DFT results

| Formula | Space group | Method | Result |
|---|---|---|---|
| AlAs4GaIn2 | No. 156 | PET-OMAD-S (machine-learned potential) | cell volume V (8 atoms) 204.1 Å³; volume per atom 25.51 Å³ |
| wurtzite MgSe | P63mc | r2SCAN+D3(BJ)-ATM | cell volume V (4 atoms) 103.8 Å³ |
| AgInO4Zn2 | No. 121 | HSE06 | cell volume V 223.4 Å³; number of atoms in the cell 16; volume per atom 13.96 Å³ |
| CsSe2V | No. 15 | r2SCAN | cell volume V (16 atoms) 559.9 Å³ |
| AgTeTl | No. 187 | r2SCAN | cell volume V (Z = 1) 92.94 Å³ |
| α-Mg3Sb2 | - | BLYP+D3(BJ) | cell volume V 124.9 Å³; number of atoms in the cell 5 |
| MoSeTe | No. 6 | vdW-DF-C09 | cell volume V 275.5 Å³; number of atoms in the cell 12 |
| AuCa2Pt | No. 123 | r2SCAN | cell volume V 88.84 Å³; number of atoms in the cell 4; volume per atom 22.21 Å³ |
| Ga2Pt9Sc | No. 123 | r2SCAN | cell volume V (12 atoms) 182.5 Å³; volume per atom 15.21 Å³ |
| Sn2PS | P4/mmm | r2SCAN | cell volume V (Z = 1) 90.76 Å³; volume per atom 22.69 Å³ |
| Gd3Pd4Si4 | No. 71 | r2SCAN+rVV10 | cell volume V 394.0 Å³; number of formula units Z 2 |
| Au4TiZn3 | No. 123 | PBEsol | cell volume V (8 atoms) 125.4 Å³; volume per atom 15.67 Å³ |
| Ce3Ni2Sn7 | No. 65 | r2SCAN | cell volume V 580.1 Å³; number of formula units Z 2 |
| CsSnCl3 | P-3m1 | PBE | cell volume V (Z = 2) 449.4 Å³ |
| CaMn2NP | No. 63 | MACE-MPA-0 (machine-learned potential) | cell volume V (Z = 4) 258.9 Å³; volume per atom 12.94 Å³ |
| Al3Cu2Rh | No. 123 | PBEsol | cell volume V 78.03 Å³; number of formula units Z 1 |
| ordered Ge0.125Si0.875 | No. 25 | PBEsol | cell volume V 162.6 Å³; number of atoms in the cell 8 |
| Ge2In2O7 | No. 227 | r2SCAN | cell volume V (88 atoms) 925.8 Å³ |
| CCr2Pd2 | No. 166 | PBEsol | cell volume V (hexagonal axes) 172.5 Å³; number of formula units Z 3 |
| CrV4W | No. 123 | PBEsol | cell volume V 78.32 Å³; number of formula units Z 1 |
| CuMoNbTi | No. 47 | vdW-DF2 | cell volume V 267.2 Å³; number of atoms in the cell 16 |
| GeHRhTh | No. 129 | r2SCAN | cell volume V (8 atoms) 128.7 Å³; volume per atom 16.09 Å³ |
| CsNbO6W | No. 74 | PBEsol | cell volume V 560.6 Å³; number of atoms in the cell 36 |
| BeHg4S5 | I-4 | PBEsol | cell volume V (Z = 2) 449.6 Å³ |
| ordered Ti0.5Zr0.5O2 | No. 26 | PBEsol | cell volume V 221.4 Å³; number of atoms in the cell 12; volume per atom 18.45 Å³ |
| AlSb | - | LAK | cell volume V 246.1 Å³; number of atoms in the cell 8 |
| CNZr2 | No. 59 | PET-MAD-S 1.6 (machine-learned potential) | cell volume V (Z = 2) 100.9 Å³ |
| Mg2P2Pt5 | No. 123 | MS-B86bl | cell volume V 137.3 Å³; number of formula units Z 1 |
| CdNiO2 | No. 156 | PBE | cell volume V (4 atoms) 56.58 Å³; volume per atom 14.14 Å³ |
| C3Ge3Si4Sn2 | No. 156 | rev-vdW-DF2 | cell volume V (12 atoms) 209.8 Å³ |
| ScTeY | No. 129 | optB88-vdW | cell volume V 151.5 Å³; number of atoms in the cell 6 |
| ilmenite-type LiNbO3 | - | PET-OMAD-S (machine-learned potential) | cell volume V (hexagonal axes, 30 atoms) 330.8 Å³ |